Compound  Symmetry  Theory  Result
Ag6InSb  P-6m2  r2SCAN meta-GGA  450 nm reflectance 66 %; 550 nm reflectance 67 %; 633 nm reflectance 77 %; 650 nm reflectance 76 %
Cs2CaCu2S4  C2/m  optPBE-vdW  average volume per atom 26.2 Å^3/atom
RbCeSn2Cl8  C2/m  r2SCAN+U  width of the fully spin-polarized energy window below the VBM 0.76 eV; E_CBM(opposite spin) − E_CBM 0.78 eV
Ca2Pt3Ga4Si  P-4m2  r2SCAN meta-GGA  N(EF) with SOC 0.39 per eV per atom